revPBE0 gives orthorhombic MgZnSe2 in Pna2_1, orthorhombic a unit cell volume of 403.4 Å³, a number of formula units Z of 4 and a volume per atom of 25.21 Å³.

WC gives monoclinic ScInGaBN4 in P2/m, monoclinic a unit cell volume (8 atoms) of 103.0 Å³.